Computed values

Q: What does r2SCAN with spin–orbit coupling give for Pb₂KRbAs₂ (P3m1)?
A: The valence-band spin splitting Δv is 140 meV, the spin-orbit-induced spin splitting in the conduction band is 270 meV and the spin-splitting parameter α of the conduction band is 2.3 eV Å.